{"compound": "BiSeCl (bismuth selenochloride)", "space_group": "Pnma", "method": "SevenNet-0 (machine-learned potential)", "cell volume V [Å³]": 432.6, "number of atoms in the cell": 12}
{"compound": "GeAl2ZrO6", "space_group": "P-3m1", "method": "GGA-PBEsol", "cell volume V [Å³]": 112.7, "number of formula units Z": 1}